DFT results

At the r²SCAN+rVV10 level, Ge<sub>2</sub>ON<sub>2</sub> in Imm2 shows a conventional cell volume of 135.7 Å³, a number of formula units Z of 2 and a volume per atom of 13.57 Å³.
At the PBE level, PbAlO<sub>2</sub> in P6<sub>3</sub>/mmc shows a unit cell volume of 157.4 Å³ and a number of atoms in the cell of 8.
According to MS-B86bl, SnCaSe<sub>2</sub> in R-3m has a unit-cell volume (hexagonal axes, Z = 3) of 334.4 Å³.
According to r2SCAN, Na6Sr18FeRu5O36 in P-3 has a conventional cell volume of 917.4 Å³ and a number of formula units Z of 1.
According to r2SCAN, Ba4MgO5 in I4/m has a unit cell volume of 375.6 Å³, a number of formula units Z of 2 and a volume per atom of 18.78 Å³.
At the HISS level, VMn<sub>3</sub>Ag<sub>3</sub>S<sub>8</sub> in R-3m shows a cell volume V (hexagonal axes, 45 atoms) of 852.2 Å³ and a volume per atom of 18.94 Å³.
According to r2SCAN, Al<sub>2</sub>Ru<sub>3</sub>Cu in P-3m1 has a unit-cell volume of 78.30 Å³ and a number of atoms in the cell of 6.
According to r2SCAN, Rh<sub>4</sub>Hf<sub>3</sub>Si<sub>4</sub> in Immm has a unit cell volume of 337.9 Å³, a number of atoms in the cell of 22 and a volume per atom of 15.36 Å³.
According to r²SCAN+rVV10, MgLi<sub>2</sub>SiSe<sub>4</sub> in I-42m has a volume of the conventional unit cell of 369.1 Å³, a number of atoms in the cell of 16 and a volume per atom of 23.07 Å³.
At the PBEsol level, TiLaKO<sub>4</sub> in P4/nmm shows a conventional cell volume (Z = 2) of 195.6 Å³.
According to SevenNet-0 (machine-learned potential), VTa<sub>3</sub>C<sub>4</sub> in P2<sub>1</sub>/m has a cell volume V (16 atoms) of 171.8 Å³.
According to SevenNet-0 (machine-learned potential), AlCuAg in Fmmm has a unit cell volume (Z = 8) of 373.4 Å³ and a volume per atom of 15.56 Å³.
At the r2SCAN level, W2Si in I4/mcm shows a volume of the conventional unit cell (12 atoms) of 172.9 Å³.
According to rigid-ion Morse (force field), ZnMgO<sub>2</sub> in C2/m has a unit-cell volume of 148.6 Å³ and a number of formula units Z of 4.
According to r²SCAN+rVV10, Li4Ag2In in C2/m has a volume of the conventional unit cell of 237.7 Å³, a number of formula units Z of 2 and a volume per atom of 16.98 Å³.
According to r2SCAN, In<sub>4</sub>Ba<sub>4</sub>AsP<sub>3</sub> in Pm has a unit-cell volume of 370.3 Å³ and a number of formula units Z of 1.
At the r²SCAN+U level, Mo<sub>3</sub>Cr<sub>2</sub>LiO<sub>12</sub> in P-1 shows a cell volume V (Z = 2) of 492.1 Å³.
At the r²SCAN+SOC level, AlAu<sub>2</sub>Mg in P4/mmm shows a unit cell volume of 65.99 Å³ and a number of atoms in the cell of 4.
At the LDA level, Ti<sub>3</sub>NbSi<sub>4</sub> in Pmmm shows a cell volume of 113.2 Å³ and a number of formula units Z of 1.
At the PET-OMat-S (machine-learned potential) level, Ni<sub>2</sub>CoPtB<sub>2</sub> in Fmm2 shows a unit-cell volume (Z = 4) of 232.1 Å³.
According to r²SCAN+U, CrNiAc<sub>2</sub>O<sub>6</sub> in I4/m has a volume of the conventional unit cell of 245.2 Å³ and a number of formula units Z of 2.
At the r2SCAN level, 3R-CuCNS shows a conventional cell volume (hexagonal axes) of 203.3 Å³, a number of atoms in the cell of 12 and a volume per atom of 16.94 Å³.
According to MACE-MPA-0 (machine-learned potential), HgSbOSe in C2 (remark: doubtful) has a conventional cell volume of 425.7 Å³ and a number of atoms in the cell of 16.
At the PBEsol level, galena (PbS) in Fm-3m shows a unit cell volume (8 atoms) of 205.1 Å³.
According to r2SCAN, Sn<sub>6</sub>Ni<sub>6</sub>Ta<sub>5</sub> in P31m has a volume of the conventional unit cell of 296.3 Å³, a number of atoms in the cell of 17 and a volume per atom of 17.43 Å³.
According to PBEsol, RuW<sub>2</sub>Ta in C2/m has a unit cell volume of 124.5 Å³ and a number of formula units Z of 2.
According to r²SCAN+rVV10, Ge2Se3S in I212121 has a conventional cell volume of 609.1 Å³ and a number of formula units Z of 4.
According to PBEsol, InTe in P6<sub>3</sub>/mmc has a unit-cell volume of 118.3 Å³ and a number of atoms in the cell of 4.
According to r2SCAN, Hf3NbC4 in Pmmm has a volume of the conventional unit cell of 96.77 Å³, a number of atoms in the cell of 8 and a volume per atom of 12.10 Å³.
According to HSE06, VTiHf<sub>2</sub>N in P4/mmm has a volume of the unit cell (Z = 1) of 79.26 Å³.
According to PBEsol, Ru<sub>8</sub>Mo in I4/mmm has a unit-cell volume of 244.7 Å³ and a number of formula units Z of 2.
At the PBEsol level, YInN2 in C2/m shows a volume of the unit cell of 323.4 Å³ and a number of atoms in the cell of 24.